Calculated properties

formula	symmetry	method	result
B2 BePd	-	DFT-PBE	unit cell volume 22.67 Å³; number of formula units Z 1
TiGeSi	Fdd2	DFT-r2SCAN	unit cell volume 357.4 Å³; number of atoms in the cell 24
Al2TeSeS3	Cm, no. 8	r2SCAN+D3(BJ)	unit cell volume (Z = 2) 336.9 Å³; volume per atom 24.07 Å³
AlAuNi	I-4m2, no. 119	DFT-PBE	unit cell volume 102.7 Å³; number of formula units Z 2; volume per atom 17.12 Å³
chalcostibite copper antimony disulfide	Pnma, no. 62	revPBE	unit cell volume 352.8 Å³; number of atoms in the cell 16
C11H9ClCuN9	P2_1/m, no. 11	r2SCAN+rVV10	unit cell volume 624.3 Å³; number of formula units Z 2
NiV2Si2	C2/m, no. 12	DFT-r2SCAN	unit cell volume 250.7 Å³; number of formula units Z 4
ordered RbTe0.75Se0.25	Pm, no. 6	PET-OMat-S (machine-learned potential)	unit cell volume 325.0 Å³; number of atoms in the cell 8; volume per atom 40.63 Å³
lead metagermanate	Pm-3m, no. 221	DFT-r2SCAN	unit cell volume (5 atoms) 57.05 Å³
NiMg7Si4O16	P-1, no. 2	r2SCAN+U	unit cell volume 288.7 Å³; number of formula units Z 1
Sn3SrF12	P2_1, no. 4	DFT-r2SCAN	unit cell volume 520.6 Å³; number of formula units Z 2
ordered Sn0.25Ge0.75	P6_3mc, no. 186	DFT-PBE	unit cell volume 217.1 Å³; number of atoms in the cell 8